{"formula": "zirconium nickel tin (ZrNiSn)", "sg": "#63", "xc": "PBEsol+DMFT", "electronic specific heat coefficient [mJ/(mol K²)]": 5.868}
{"formula": "Ta3NbIr5", "sg": "Imm2", "xc": "PBEsol+DMFT", "electronic specific heat coefficient [mJ/(mol K²)]": 10.503}
{"formula": "Co4PdNi", "sg": "#38", "xc": "PBEsol+DMFT", "electronic specific heat coefficient [mJ/(mol K²)]": 104.10}
{"formula": "titanium monosulfide (TiS)", "sg": "#187", "case": "+0.8% biaxial strain in the (11-20) plane", "xc": "PBEsol+DMFT", "electronic specific heat coefficient [mJ/(mol K²)]": 0.862}
{"formula": "CoNi2Cu5", "sg": "#12", "xc": "PBEsol+DMFT", "electronic specific heat coefficient [mJ/(mol K²)]": 65.840}
{"formula": "Fe5GaAl4", "sg": "#123", "xc": "PBEsol+DMFT", "electronic specific heat coefficient [mJ/(mol K²)]": 56.60}
{"formula": "RhNi3", "sg": "#221", "case": "(111) face, 6.2 Å film", "xc": "PBEsol+DMFT", "electronic specific heat coefficient [mJ/(mol K²)]": 55.72}
{"formula": "IrCoGa2", "sg": "#123", "case": "(110) face, 6.3 Å film", "xc": "PBEsol+DMFT", "electronic specific heat coefficient [mJ/(mol K²)]": 19.864}
{"formula": "VW", "sg": "#65", "xc": "PBEsol+DMFT", "electronic specific heat coefficient [mJ/(mol K²)]": 5.378}
{"formula": "VAu", "sg": "#129", "case": "at 4 GPa", "xc": "PBEsol+DMFT", "electronic specific heat coefficient [mJ/(mol K²)]": 15.796}
{"formula": "Fe5Ge3", "sg": "#140", "xc": "PBEsol+DMFT", "electronic specific heat coefficient [mJ/(mol K²)]": 149.28}
{"formula": "Ni8Zn", "sg": "I4/mmm", "case": "+2% uniaxial strain along [110]", "xc": "PBEsol+DMFT", "electronic specific heat coefficient [mJ/(mol K²)]": 113.49}
{"formula": "RhIn3", "sg": "#136", "case": "at 8 GPa", "xc": "PBEsol+DMFT", "electronic specific heat coefficient [mJ/(mol K²)]": 1.776}
{"formula": "NbO", "sg": "Pm-3m", "case": "+0.75% uniaxial strain along [111]", "xc": "PBEsol+DMFT", "electronic specific heat coefficient [mJ/(mol K²)]": 2.588, "observed": "unstrained NbO (ordered defect NaCl, Pm-3m): Sommerfeld coefficient = 2.48 mJ/(mol K²)"}
{"formula": "Cr2MoVN4", "sg": "#187", "xc": "PBEsol+DMFT", "electronic specific heat coefficient [mJ/(mol K²)]": 15.264}
{"formula": "Ba2FePbC6", "sg": "#123", "xc": "PBEsol+DMFT", "electronic specific heat coefficient [mJ/(mol K²)]": 26.05}
{"formula": "FeNi7B4", "sg": "Cmm2", "case": "+3% shear strain between [001] and [010]", "xc": "PBEsol+DMFT", "electronic specific heat coefficient [mJ/(mol K²)]": 36.73}
{"formula": "HfZrMn2Fe2P4", "sg": "C222", "xc": "PBEsol+DMFT", "electronic specific heat coefficient [mJ/(mol K²)]": 16.90}
{"formula": "Mg2Ni3P", "sg": "#194", "case": "(10-10) face, 8.5 Å film", "xc": "PBEsol+DMFT", "electronic specific heat coefficient [mJ/(mol K²)]": 6.936}
{"formula": "Fe4Co3PdB4", "sg": "#38", "xc": "PBEsol+DMFT", "electronic specific heat coefficient [mJ/(mol K²)]": 121.0}
{"formula": "TiPt2Al4", "sg": "#166", "case": "+0.75% biaxial strain in the (11-20) plane", "xc": "PBEsol+DMFT", "electronic specific heat coefficient [mJ/(mol K²)]": 21.973}
{"formula": "Rh4Ni", "sg": "#166", "xc": "PBEsol+DMFT", "electronic specific heat coefficient [mJ/(mol K²)]": 24.530}
{"formula": "Fe2NiPtGe8", "sg": "#71", "xc": "PBEsol+DMFT", "electronic specific heat coefficient [mJ/(mol K²)]": 45.61}
{"formula": "GeTi2C2Sn", "sg": "I-4m2", "xc": "PBEsol+DMFT", "electronic specific heat coefficient [mJ/(mol K²)]": 16.476}
{"formula": "Co4Ni2Pd3", "sg": "#71", "xc": "PBEsol+DMFT", "electronic specific heat coefficient [mJ/(mol K²)]": 310.05}
{"formula": "TiW2NbO8", "sg": "Imm2", "case": "(010) surface, 6.9 Å film", "xc": "PBEsol+DMFT", "electronic specific heat coefficient [mJ/(mol K²)]": 17.65}
{"formula": "Nb6InSn", "sg": "Pm-3", "case": "1 + 1 superlattice", "xc": "PBEsol+DMFT", "electronic specific heat coefficient [mJ/(mol K²)]": 40.600}
{"formula": "TiZn2Al5", "sg": "#12", "xc": "PBEsol+DMFT", "electronic specific heat coefficient [mJ/(mol K²)]": 6.272}
{"formula": "Mg3RhAg2", "sg": "#123", "xc": "PBEsol+DMFT", "electronic specific heat coefficient [mJ/(mol K²)]": 4.176}
{"formula": "Zr4MoN4", "sg": "#87", "xc": "PBEsol+DMFT", "electronic specific heat coefficient [mJ/(mol K²)]": 5.958}
{"formula": "TiCd2", "sg": "#191", "xc": "PBEsol+DMFT", "electronic specific heat coefficient [mJ/(mol K²)]": 14.568}
{"formula": "1T-palladium diselenide (PdSe2)", "sg": "#164", "case": "+3.6% shear strain between [0001] and [1-100]", "xc": "PBEsol+DMFT", "electronic specific heat coefficient [mJ/(mol K²)]": 3.051}